With r2SCAN meta-GGA, we obtain for CaTa2O6 [P42/mnm] a Ta 5d electron count per atom (filled states) of 2.3, an occupied Ta 5d band center relative to the valence band maximum of -4.05 eV, an O 2p electron count per atom (filled states) of 5.0 and an occupied O 2p band center relative to the valence band maximum of -2.63 eV. With r2SCAN meta-GGA, we obtain for ZrPt5P [P4/mmm] a lightness in the CIE L*a*b* color space of 79, a redness (a*) of 1, a b* value of -1 and a chroma in the CIE L*a*b* colour space of 1. With r2SCAN+rVV10, we obtain for an isolated Cu solute atom in cubic ordered InSb0.125As0.875 [F-43m] (remark: it replaces In) a heat of solution ΔH_sol at the solubility limit of 1.29 eV and a change in volume on solute incorporation of -21.0 Å³ per solute atom. With r2SCAN meta-GGA, we obtain for LiSrAs [Pnma] (at 300 K) a frequency at which the normalised accumulated lattice thermal conductivity reaches 50% of 60 cm^-1 and a frequency at which the normalised accumulated lattice thermal conductivity reaches 90% of 119 cm^-1.